Calculated properties

With DFT-r2SCAN, we obtain for trigonal Li₂CeP₂ in P3̄m1 a cell volume V of 99.35 Å³ and a number of atoms in the cell of 5.

With DFT-r2SCAN, we obtain for orthorhombic Ni₂Zn in Immm a volume of the conventional unit cell (Z = 2) of 66.98 Å³ and a volume per atom of 11.16 Å³.

With DFT-PBEsol, we obtain for monoclinic Sn₅Se₅S in C2/m a unit-cell volume of 575.8 Å³, a number of formula units Z of 2 and a volume per atom of 26.17 Å³.

With r2SCAN+rVV10, we obtain for hexagonal KNbS₂ in P6₃/mmc a unit cell volume (Z = 2) of 159.3 Å³.

With DFT-r2SCAN, we obtain for rhombohedral Ir₃Pb₄ in R3̄m a unit cell volume (hexagonal axes) of 474.9 Å³ and a number of atoms in the cell of 21.

With r2SCAN+rVV10, we obtain for ilmenite-type zinc metastannate a cell volume V (hexagonal axes) of 338.7 Å³ and a number of formula units Z of 6.

Calculations on tetragonal NaCdSi in P4/nmm with DFT-PBEsol yield a unit cell volume of 134.5 Å³, a number of formula units Z of 2 and a volume per atom of 22.42 Å³.

With DFT-r2SCAN, we obtain for trigonal Ni₃Co₄Ge₂ in P3̄m1 (remark: doubtful) a volume of the conventional unit cell (Z = 1) of 101.0 Å³.